Calculated properties

zirconium dialuminide [P6₃/mmc, No. 194] / DFT-r2SCAN / resistivity × MFP, worst axis: 60.7 ×10⁻¹⁶ Ω m²
MnFeNiSn [F4̄3m, No. 216] / DFT-r2SCAN / formation energy: -0.05 eV/atom
CaBiO₃ [C2/m, No. 12] / DFT-HSE06 / calculated band gap: 1.33 eV
manganese(II,III) oxide [I4₁/amd, No. 141] / r²SCAN+U / mean onsite force constant of the manganese atoms: 265 N/m / mean onsite force constant of the oxygen atoms: 197 N/m
BaSr2Au2 [P4/mbm] / DFT-r2SCAN / imaginary part of the interband dielectric function at 0.5 eV: 71 / imaginary part of the interband dielectric function at 0.75 eV: 43 / imaginary part of the interband dielectric function at 1 eV: 31 / imaginary part of the interband dielectric function at 1.25 eV: 24 / imaginary part of the interband dielectric function at 1.5 eV: 17 / imaginary part of the interband dielectric function at 2 eV: 8.8
(110) ZnBeTe₂ surface [I4̄2d, No. 122], atoms: as cut / r²SCAN+rVV10 / surface semilocal ionization energy: 5.02 eV / surface EA (semi-local DFT): 2.81 eV
Sc₄GaSiO [Cmcm, No. 63] / DFT-r2SCAN / Fermi-level DOS projected onto Sc 3d orbitals (per eV per Sc atom): 0.88 / Fermi-level DOS projected onto Ga 4s orbitals (per eV per Ga atom): 0.011 / Fermi-level DOS projected onto Ga 4p orbitals (per eV per Ga atom): 0.15 / Fermi-level DOS projected onto Si 3p orbitals (per eV per Si atom): 0.082 / Fermi-level DOS projected onto O 2p orbitals (per eV per O atom): 0.022
La2Ir [P-3m1] / r²SCAN+rVV10 / compression modulus: 27 GPa
In₃GaAl₂N₆ [P3m1, No. 156], +1.2% biaxial strain in the (0001) plane / PET-OMAD-S (machine-learned potential) / lowest zone-center optical phonon frequency (negative if imaginary): 53.38 cm^-1
Mg₄MnSe₅ [I4̄, No. 82] / r²SCAN+rVV10 / electron effective mass in the ab plane: 0.26 m0 / c-axis electron effective mass: 0.25 m0
V₂OF₇ [Cm, No. 8] / r²SCAN+U+rVV10 / elastic constant C11: 16.1 GPa / elastic constant C12: 5.7 GPa / elastic constant C13: 5.0 GPa / elastic constant C22: 34.0 GPa / elastic constant C23: 4.7 GPa / elastic constant C33: 12.1 GPa
Ta₅W [C2/m, No. 12] / DFT-r2SCAN / unscreened Drude ħω_p: 7.13 eV / lowest of the three principal unscreened plasma energies: 5.94 eV / lowest plasmon frequency: 23.16 eV / −ε′/ε″ (633 nm): 0.09 / solar absorptivity of the opaque material: 35 % / daylight transmittance of a 10 nm film: 33 %
Cr2SbS2 [P21/m] / DFT-r2SCAN / logarithmic derivative of the magnetic moment with respect to volume: 0.59 / bulk modulus of elasticity: 39.0 GPa
nevskite (bismuth monoselenide) / DFT-HSE06 / calculated band gap: 0.00 eV
MnRu3 [P63/mmc] / DFT-r2SCAN / modulus of elasticity in shear: 133 GPa / Young's modulus (Y): 335 GPa / Poisson ratio: 0.26 / crystallographic density D_x: 11 g cm⁻³ / bulk modulus of elasticity: 235 GPa / universal anisotropy index A^U: 0.08
RhV₂S₄ [C2/m, No. 12] / DFT-r2SCAN / mean Rh Bader volume: 14.0 Å^3 / mean V Bader volume: 9.4 Å^3 / mean S Bader volume: 19.8 Å^3
Sr₅V₃O₁₃ [P6₃/m, No. 176] / DFT-r2SCAN / total magnetic moment per atom: 0.00 μ_B/atom
strontium tellurate [Pbcn, No. 60], Sr self-interstitial (Srᵢ) / r²SCAN with HSE06 band edges (remark: further charges may be stable) / emission bandwidth at 300 K for hole capture by a center of charge 0: 0.67 eV
CrTa₃S₆ [P6₃22, No. 182] / DFT-r2SCAN (remark: metallic, and in good metals electrons carry most of the heat) / K/μ: 1.24 / longitudinal elastic wave velocity (v_l): 5.06 km/s / shear sound velocity: 3.15 km/s / Debye sound velocity v_D: 3.48 km/s / θ_D: 398 K / minimum lattice thermal conductivity κ_min: 0.94 W m-1 K-1
ordered Sn₀.₂₅Si₀.₇₅ [R3m, No. 160], on the lattice of GeSi3 / DFT-r2SCAN (remark: without LO-TO splitting) / highest-frequency Γ mode without LO–TO splitting: 545 cm^-1
YPtSn [P63mc] / optB86b-vdW / formation energy: -1.06 eV/atom
SiAs4Se8 [F-43m], interstitial Si / r²SCAN+rVV10 with HSE06 band edges (remark: further charges may be stable) / (4+/2+) CTL above the VBM: 0.42 eV / (4+/2+) CTL below the CBM: 0.61 eV / (2+/+) CTL above the VBM: 1.01 eV / (2+/+) CTL below the CBM: 0.02 eV / (+/0) CTL above the VBM: 1.03 eV / (+/0) CTL below the CBM: 0.00 eV
Ti₃Pt₂NiGa₃ [P6̄2m, No. 189] / PET-OMat-S (machine-learned potential) / lowest zone-center optical phonon frequency (negative if imaginary): 87.50 cm^-1
CaGe₃S₄ [Cmcm, No. 63], mobile electrons / r²SCAN with spin–orbit coupling (remark: The undoped crystal's own electrons and holes change the coefficient by 10 μV/K or more up to 10¹⁸ per cm³ at 900 K, and the second set's often at heavier doping and lower temperature too. Those values hang on the gap, and on giving electrons and holes the same relaxation time. r2SCAN usually makes a gap too narrow. HSE06 gives these bands a gap of 1.10 eV) / Seebeck coefficient S at T = 300 K and doping concentration 1e+18 cm⁻³: -404 uV/K / Seebeck coefficient S at T = 300 K and doping concentration 1e+19 cm⁻³: -217 uV/K / Seebeck coefficient S at T = 300 K and doping concentration 1e+20 cm⁻³: -91 uV/K / Seebeck coefficient S at T = 300 K and doping concentration 1e+21 cm⁻³: -58 uV/K